According to r2SCAN+rVV10, the (1 0 0) face of RhAsSe [P2_13, no. 198] has an E_surf of 1.35 J m⁻².

At the r2SCAN meta-GGA level, Aurivillius-phase SrBi2Ta2O9 [Cmc21] shows a modulus of elasticity in shear of 69 GPa and a Young's modulus (Y) of 163 GPa.

According to r2SCAN+rVV10, CdMnAl4Se8 [P-4] has a nearest-neighbour Al–Se distance of 2.40 angstrom, a nearest-neighbour Mn–Se distance of 2.55 angstrom and a nearest-neighbour Cd–Se distance of 2.63 angstrom.

According to r2SCAN meta-GGA, TaMn3Li4S8 [R-3m, no. 166] has a net magnetic moment μ of 0.29 μ_B/atom.

At the AM05 level, C15 Al2Sc [Fd-3m, no. 227] shows an average DOS within approximately ±0.4 eV of the Fermi level of 0.553 states/eV per atom.

According to r2SCAN+rVV10, C15H8BrCl2FO [Pc, no. 7] has a [10−1]-direction electron mass of 3.2 m_e, an effective mass of electrons at an angle of 7° to [101] of 30 m_e and a b-axis electron effective mass of 34 m_e.

According to HSE06 with spin–orbit coupling, AuS [C2/m] has a σ/τ at zero doping and T = 600 K of 0.00063 ×10¹⁸ per Ω m s and a σ/τ at zero doping and T = 900 K of 0.029 ×10¹⁸ per Ω m s.

At the r2SCAN meta-GGA level, AuNiLaCa [Amm2, no. 38] shows an electric field gradient Vzz at Ca of -0.77 ×10²¹ V/m², an EFG asymmetry parameter η at the Ca site of 0.93, a size of the Ca NMR quadrupolar coupling CQ of 0.760 MHz and a Ca NQR frequency ν_NQR (highest line) of 0.148 MHz.

According to r2SCAN+rVV10, the In2O3(11−20) (corundum structure)/Pt(001) interface (remark: this method failed a lab check: a work of adhesion's change between two substrates) has a work of separation W_sep of 1.77 J m⁻², a min(W_sep, 2γ_metal) of 1.77 J m⁻² and a Young contact angle θY of 107 °.

At the HSE06 hybrid DFT level, CoLi6Br8 [Fm-3m, no. 225] shows a calculated direct band gap of 3.83 eV.

At the r2SCAN meta-GGA level, alpha-Ga4GeO8 (at T = 300 K) shows a frequency ω at which the normalized cumulative κL reaches 50% of 82 cm-1 and a frequency ω at which the normalized cumulative κL reaches 90% of 215 cm-1.

According to HSE06 hybrid DFT, ScPdLaTe3 [P2_1/m, no. 11] has a calculated Eg^SOC of 0.00 eV.